First-principles data

r2SCAN meta-GGA run on Sc8P3Te4Se (R-3m) finished: 450 nm reflectance = 29 %, 550 nm reflectance = 31 %, 633 nm reflectance = 34 %, 650 nm reflectance = 34 %